Computed values

Compound	Space group	Theory	Remark	net magnetic moment [μB per formula unit]
Pd3Co2	Cmmm, #65	AM05	another spin order may be lower	4.75
LiGe2N3	Cmc21, #36	r2SCAN meta-GGA	-	0.00